DFT results

triclinic ZnSnP2O7 in P-1, #2
functional: HSE
calculated minimum direct band gap: 5.08 eV
calculated density: 3.66 g cm⁻³
signed distance to the hull of all other phases (positive above): 35 meV per atom

monoclinic Sr5PdPt in P2_1/m, #11
functional: r²SCAN
plasma energy ħω_p: 1.94 eV
v_F,rms: 3.30 ×10⁵ m/s
interconnect figure of merit ρλ: 45.5 ×10⁻¹⁶ Ω m²
smallest principal plasma frequency: 1.44 eV
maximum plasma frequency: 2.30 eV
resistivity scaling figure of merit ρλ for the best axis: 33.2 ×10⁻¹⁶ Ω m²

CuSc4MnSe8 in R3m
functional: PET-OMat-S (machine-learned potential)
average volume per atom: 24.1 Å^3/atom

C2H6CdO6 in P21/c
functional: r²SCAN
r2SCAN-calculated gap in the absence of spin-orbit effects: 5.27 eV

tetragonal Y2AgAu in P4/mmm, #123
functional: r²SCAN
volume-normalized absorption cross section of a small nanosphere in water (400–700 nm): 33 μm²/μm³
volume-normalized absorption cross section of a small nanosphere in water (700–1350 nm): 6.8 μm²/μm³

orthorhombic Hg2ZnO3 in Cmc2_1, #36, hole carriers
functional: r2SCAN + spin-orbit coupling
remark: The undoped crystal's own electrons and holes change the coefficient by 10 μV/K or more up to 10²⁰ per cm³ at 300 K, up to 10²⁰ at 600 K and up to 10²¹ at 900 K, and the second set's often at heavier doping and lower temperature too. Those values, of which some even have their sign reversed, hang on the gap, and on giving electrons and holes the same relaxation time. r2SCAN usually makes a gap too narrow. HSE06 gives these bands a gap of 0.08 eV
(PF/τ)_max (300 K): 7.0 ×10¹⁰ W/(m K² s)
(PF/τ)_max (600 K): 23 ×10¹⁰ W/(m K² s)
(PF/τ)_max (900 K): 33 ×10¹⁰ W/(m K² s)

Si32.4Mg5.3O46.7N15.6 glass
functional: r2SCAN+rVV10
remark: a learned potential made the glass
mean Born effective charge of magnesium: 2.08 e
mean Born effective charge of nitrogen: -2.09 e
mean Born effective charge of oxygen: -1.76 e
mean Born effective charge of silicon: 3.20 e

RaBi2O6 in P-31m, on the lattice of RaSb2O6
functional: HSE
electron effective mass: 0.40 m₀

LaMoO4 in P4/nbm
functional: r2SCAN+U
NN Mo–O separation: 1.86 Å
NN La–O separation: 2.51 Å

monoclinic PtPd8As2 in C2/m, #12, (110) slab, film 3.8 angstroms in thickness
functional: HSE
remark: doubtful: it includes the strain energy of another functional's geometry
surface formation energy: 1.23 J m-2

orthorhombic Ca3Cu2Sn3 in Cmcm, #63
functional: r²SCAN
electric field gradient (EFG) V_zz at copper nuclei: 2.04 ×10²¹ V/m²
EFG asymmetry parameter η at the Cu site: 0.54
Cu NQCC (absolute value): 10.9 MHz
highest-frequency Cu NQR line: 5.69 MHz

Sr5Sn2P6 in Pbam
functional: HSE06 + spin-orbit coupling
intrinsic carrier concentration at 600 K: 2.2e+15 per cm³
intrinsic carrier concentration at 900 K: 1.2e+17 per cm³

Ti2V2NiZn in I-4m2
functional: BEEF-vdW
remark: doubtful: the cell and its end members may not have kept one structure
formation energy referenced to the P4/mmm phases of Ti4NiZn and V4NiZn: 77.21 meV per atom

monoclinic In2MoO4(TeO3)2 in P21/c, no. 14, Pr on the In site, site 4e at 0.03 0.21 0.19
functional: DD-RSH-CAM
remark: 4f levels left out
(2+/0) level relative to the valence band maximum: 1.82 eV
(2+/0) level's depth below the conduction band minimum: 2.97 eV

BiSbTe3 in R3m, electrons
functional: r2SCAN + spin-orbit coupling
remark: The undoped crystal's own electrons and holes change the coefficient by 10 μV/K or more up to 10¹⁹ per cm³ at 300 K, up to 10¹⁹ at 600 K and up to 10²⁰ at 900 K, and the second set's often at heavier doping and lower temperature too. Those values, of which some even have their sign reversed, hang on the gap, and on giving electrons and holes the same relaxation time. r2SCAN usually makes a gap too narrow. HSE06 gives these bands a gap of 0.06 eV
thermopower S with 1e+20 carriers/cm³ at 900 K: -97 μV K⁻¹
thermopower S with 1e+21 carriers/cm³ at 900 K: -89 μV K⁻¹

BaSF6 in C2
functional: GGA-PBEsol
calculated E_gap: 4.37 eV

rhombohedral YInSe3 in R3m, #160
functional: r2SCAN+rVV10
Bader volume averaged over Y sites: 15.2 Å³
Bader volume averaged over In sites: 21.1 Å³
Bader volume averaged over Se sites: 35.9 Å³

rhombohedral Hf4C3N in R-3m, #166
functional: r²SCAN
lowest principal value of ρ_e-ph at 300 K from the r2SCAN functional: 11.28 uOhm cm

orthorhombic Ce3Pd5Si in Imma, #74
functional: r²SCAN
net magnetic moment μ: 0.32 μ_B/atom

rhombohedral AgMnCl3 in R-3, #148
functional: r2SCAN+U
Néel point: 10 K
magnetic transition temperature from mean-field theory (MFT): 17 K
Weiss constant θ: 7.8 K
energy width of the spin-wave spectrum: 3.7 meV
maximum magnon propagation speed: 0.45 km s⁻¹
min. magnon speed: 0.26 km s⁻¹

AgMn4O8 in C2/m
functional: r2SCAN+U
plasma energy ħω_p: 1.49 eV
v_F,rms: 2.38 ×10⁵ m/s
interconnect figure of merit ρλ: 54.1 ×10⁻¹⁶ Ω m²
smallest principal plasma frequency: 0.98 eV
maximum plasma frequency: 2.17 eV
resistivity scaling figure of merit ρλ for the best axis: 27.6 ×10⁻¹⁶ Ω m²

Rb2AgCuCl6 in I4/mmm
functional: r2SCAN+U+rVV10
Ag 4d PDOS at E_F (states/eV/Ag atom): 0.38
Cu 3d PDOS at E_F (states/eV/Cu atom): 0.17
Cl 3p PDOS at E_F (states/eV/Cl atom): 0.17

rhombohedral Y6MoO12 in R-3, #148
functional: r²SCAN
rate of change of the band gap with pressure: -12.2 meV/GPa
calculated band-gap deformation potential dE_g/d ln V: 1.90 eV
calculated change in the smallest direct energy gap per unit volumetric strain: 2.00 eV
incompressibility K: 155 GPa

tetragonal Au12Zn3Al in P4/mmm, #123
functional: r²SCAN
absorptive part of the interband relative permittivity at 3 eV: 9.7
absorptive part of the interband relative permittivity at 5 eV: 5.0